Calculated properties

[r²SCAN] β-Ga2Se3 (Cc): specific heat at constant volume at 298 K = 0.312 J g⁻¹ K⁻¹
[r²SCAN] intermetallic BaMn2Sn2 (No. 139), (001) facet, outermost layer half a layer of Ba, subsurface Sn: shift of the outer Ba atoms toward the vacuum, relative to the slab midplane = -0.35 Å